Simulation summary

Crystal & Space group & Case & Method & Remark & Result \\
\hline
InPtY & P$\bar{6}$2m, No. 189 & - & r2SCAN & - & rms vibrational amplitude of yttrium in the c direction at 298 K 0.083 Å; 298 K rms displacement ⟨u_⊥c²⟩^(1/2) of yttrium atoms 0.089 Å; rms vibrational amplitude of platinum in the c direction at 298 K 0.087 Å; 298 K rms displacement ⟨u_⊥c²⟩^(1/2) of platinum atoms 0.085 Å; rms vibrational amplitude of indium in the c direction at 298 K 0.092 Å; 298 K rms displacement ⟨u_⊥c²⟩^(1/2) of indium atoms 0.083 Å \\
FeMnTi$_2$ & P4/mmm, No. 123 & P4/mmm ordering, 67% unlike pairs & LDA & doubtful & energy relative to the Fm$\bar{3}$m ordering -2.264 meV atom⁻¹ \\
InSiS3 & P-31m & - & HSE06+D3(BJ) & - & formation enthalpy -0.81 eV atom⁻¹ \\
arsenopyrite-type RuSbTe & - & holes & HSE06 + SOC & - & maximum PF/τ at 300 K 11 ×10¹⁰ W/(m K² s); maximum PF/τ at 600 K 32 ×10¹⁰ W/(m K² s); maximum PF/τ at 900 K 49 ×10¹⁰ W/(m K² s) \\
O$_3$ScV & Pnma, No. 62 & - & r2SCAN & - & V/N 10.2 Å^3/atom \\
Ag$_3$Mn$_3$O$_4$ & R$\bar{3}$m, No. 166 & - & HSE06 & not the ground state & density of electronic states g(E) within roughly 0.2 eV on either side of the Fermi level 0.102 states/eV per atom; electron spin polarization in an energy window around E$_F$ -99.37 %; maximum site-projected spin moment 3.973 μ_B \\
TiS$_3$ (titanium trisulfide) & P2$_1$/m, No. 11 & orbitals: S Ti & r²SCAN+D4 & - & exfoliation energy 18.3 meV/Å^2; monolayer VBM S(s) fraction 0.00 %; S p-orbital character of the VBM in the freestanding monolayer 71 %; monolayer VBM Ti(s) fraction 0.00 %; Ti d character at the valence band maximum of the free-standing monolayer 27 %; S s contribution to the monolayer conduction band minimum 1 % \\
In$_3$NPSb & Cm, No. 8 & - & HSE06 & - & calculated bandgap 0.00 eV \\
a-Ge–Sb–Se (19 at.% Ge, 50 at.% Sb and 31 at.% Se) & - & - & r²SCAN with HSE06's shift & a learned potential made the glass & n (λ = 1550 nm) 4.887 \\
Al$_7$Pd & Cmcm, No. 63 & - & r2SCAN & - & Im ε$_{inter}$ at ħω = 3 eV 9.0; Im ε$_{inter}$ at ħω = 5 eV 3.4 \\
Al$_4$CoNi$_5$Ta$_2$ & I4/mmm, No. 139 & - & MACE-MPA-0 (machine-learned potential) & - & V/N 12.7 Å^3/atom \\
Fd-3m ZnGa2O4(111) on R-3m CuInO2(01-12) & - & - & r²SCAN+rVV10 & - & work of separation W$_{sep}$ 1.59 J/m2; shortest film–substrate distance 1.83 Å; interfacial dipole -1.37 eV \\
Pd$_2$Yb$_5$ & C2/c, No. 15 & - & r2SCAN & - & zz component of the Pd electric-field-gradient tensor in its principal axis system 4.51 ×10²¹ V/m²; EFG asymmetry parameter η at the Pd site 0.28; magnitude of the Pd quadrupole coupling constant 72.0 MHz; Pd NQR frequency ν$_{NQR}$ (highest line) 21.3 MHz \\
Ag$_3$Mg & I4/mmm, No. 139 & - & r2SCAN & - & real part of the dielectric function at 633 nm -17; ε$_2$ at 633 nm 1.8 \\
(111)-oriented double perovskite barium manganese tungstate surface & - & terminated by half a layer of Mn over BaO$_3$, from the bulk band edges & r²SCAN+U & - & surface ionization potential 3.52 eV \\
a-(In$_{0.65}$Ga$_{0.35}$)$_2$O$_3$ & - & - & r²SCAN+rVV10 & a learned potential made the glass; this method failed its lab check; its conductivities tend to be low & AF thermal conductivity at 300 K 0.785 W m⁻¹ K⁻¹; coefficient of thermal diffusivity at 300 K 0.311 mm²/s \\
Ba2CdTe2F2 & P-4m2 & - & r²SCAN+rVV10 shifted to the HSE06 gap & - & refractive index extrapolated to infinite wavelength 2.30; high-frequency dielectric constant 5.29; 589 nm refractive index 2.46; long-wavelength Δn 0.064; refractive-index anisotropy at 589 nm 0.100; optical absorption edge at 1 μm⁻¹ (direct transitions only) 2.75 eV \\
CuO$_7$Si$_2$Sr$_2$ & P$\bar{4}$2$_1$m, No. 113 & - & r2SCAN & - & calculated direct gap E$_g$^dir 1.42 eV \\
CdZn7Se2Te6 & Pmm2 & - & HSE06 & - & calculated lowest direct band-gap energy E$_{dir}$ 1.915 eV \\
C$_4$H$_6$ClCuN$_{10}$ & P2/c, No. 13 & - & r²SCAN + SOC & The undoped crystal's own electrons and holes change the coefficient by 10 μV/K or more up to 10¹⁸ per cm³ at 300 K, up to 10²⁰ at 600 K and up to 10²⁰ at 900 K, and the second set's often at heavier doping and lower temperature too. Those values hang on the gap, and on giving electrons and holes the same relaxation time. r2SCAN usually makes a gap too narrow. HSE06 gives these bands a gap of 1.34 eV; The holes are so heavy that they may hop rather than move in bands, which the calculation assumes & intrinsic σ/τ at 300 K 0.0010 ×10¹⁸ per Ω m s; intrinsic σ/τ at 600 K 0.12 ×10¹⁸ per Ω m s; intrinsic σ/τ at 900 K 0.55 ×10¹⁸ per Ω m s \\
Cr$_3$InPt$_{12}$ & P4/mmm, No. 123 & - & r2SCAN & - & mean atoms-in-molecules (AIM) charge on Cr 1.19 e; mean atoms-in-molecules (AIM) charge on Pt -0.39 e; mean atoms-in-molecules (AIM) charge on In 1.13 e \\
LiCu3MnS4 & P-43m & - & r²SCAN + SOC & - & spin-only saturation magnetization μ₀M_s 0.22 T \\
TiN(001) on Sr-ended SrZrO3(101) (orthorhombic perovskite structure) & - & - & r²SCAN+rVV10 & this method failed a lab check: a work of adhesion's change between two substrates & work of separation W$_{sep}$ 1.00 J/m2; work of adhesion (capped at twice the metal surface energy) 1.00 J/m2; equilibrium contact angle 116 ° \\
Cu$_4$NaS$_4$ & P$\bar{3}$m1, No. 164 & - & isotropic Eliashberg theory in r²SCAN & - & r2SCAN-based isotropic Migdal–Eliashberg critical temperature corrected for spin-orbit interaction where applicable 0.0 K \\